Task: estimate the DFT-r2SCAN result for ScZrNS (R3m).
Answer: ρλ along the worst axis 83.5 ×10⁻¹⁶ Ω m²

Q: What does DFT-r2SCAN give for La5PtAu2 (Pbam)?
A: The ρλ along the worst axis is 32.2 ×10⁻¹⁶ Ω m².